First-principles data

PBEsol run on BaSrZnMoO6 [F-43m] (remark: doubtful: two programs disagree under PBEsol) finished: static ε_r = 50.5
r2SCAN run on CuNd2RbS4 [No. 63] finished: static ε_r = 14.1
r2SCAN run on magnesium boronitride [No. 123] finished: static ε_r = 13.2
PBEsol run on CsLi2TaS4 [I-42m] finished: static ε_r = 9.1
r2SCAN run on CaCsN3O6 [No. 146] finished: static ε_r = 5.0
PBEsol run on Li2AcAlTe3S [Cm] finished: static ε_r = 16.3
r2SCAN run on Ca7O39Si16 [No. 147] finished: static ε_r = 5.8
r2SCAN and r2SCAN+rVV10 run on As2Se2Te [No. 12] finished: static ε_r = 74.0
PBEsol run on K3NaAu2Sb2 [Pm] (remark: doubtful) finished: static ε_r = 15.8
r2SCAN and r2SCAN+rVV10 run on BaZnCl4 [Pbcn] finished: static ε_r = 7.8
PBEsol run on BiBrCa4STe [No. 119] (remark: doubtful) finished: static ε_r = 21.1
r2SCAN run on Be2SSe [No. 122] finished: static ε_r = 7.3
r2SCAN+U+rVV10 and HSE06 run on C3H3LiMnO6 [No. 198] finished: static ε_r = 4.7
PBEsol run on Li4CuCl5 [R3m] finished: static ε_r = 5.0
r2SCAN run on Cl3O7Pr3Si2 [No. 4] finished: static ε_r = 12.5
r2SCAN run on Al5As4In2P3 [No. 160] finished: static ε_r = 10.8
r2SCAN+U and HSE06 run on Fe10O11 [No. 2] finished: static ε_r = 19.6
r2SCAN and r2SCAN+rVV10 run on InSnF3 [Cm] finished: static ε_r = 20.1
r2SCAN+U and HSE06 run on Ba2FeN2 [No. 12] finished: static ε_r = 25.1
r2SCAN and r2SCAN+rVV10 run on AsMgPSr2 [No. 36] finished: static ε_r = 13.5
r2SCAN run on B2Li2Na2O5 [No. 63] finished: static ε_r = 6.4
r2SCAN+D4 run on Ca3Na3P2Sb [No. 189] (remark: doubtful) finished: static ε_r = 22.3
PBEsol run on Mg2ZnBN3 [P63/mmc] (remark: doubtful) finished: static ε_r = 9.2
PBEsol+U run on zinc aluminum selenide [No. 111], [110] axis strained by +1.5%, remaining dimensions unchanged finished: static ε_r = 9.5